Computed values

| Compound | Space group | Theory | Result |
|---|---|---|---|
| trigonal Sc2S | P-3m1, #164 | GGA-PBEsol | volume of the unit cell (Z = 1) 60.07 Å³ |
| LaCoGa6 | P4/mmm | GGA-PBEsol | volume of the unit cell 140.4 Å³; number of formula units Z 1; volume per atom 17.56 Å³ |